Calculated properties

| Crystal | Space group | Theory | Calculated dE_g^dir/d ln V [eV] | B [GPa] |
|---|---|---|---|---|
| BiAl₂Se₄ | P4/nnc, #126 | r2SCAN+rVV10 | -0.02 | 24.8 |